{"compound": "SrCaAuN", "space_group": "Cmcm", "method": "DFT (r2SCAN)", "stiffness coefficient c44 [GPa]": 37.0, "stiffness coefficient c55 [GPa]": 35.7, "stiffness coefficient c66 [GPa]": 32.0}
{"compound": "CoGeO3", "space_group": "C2/c", "system": "neutral Ge-on-Co antisite (site 2 of 2), 40-atom cell, from the pure elements", "method": "r²SCAN+rVV10", "formation energy [eV]": 1.3}
{"compound": "U2NiZnSn2", "space_group": "P-6m2", "system": "(0001) in-plane biaxial strain of +1%", "method": "DFT (PBEsol)", "calculated energy gap [eV]": 0.0}
{"compound": "C4H5NO3", "space_group": "P212121", "system": "under an applied pressure of 3 GPa", "method": "MS1", "remark": "doubtful", "reciprocal of the direction-averaged inverse hole effective mass [m0]": 6.744}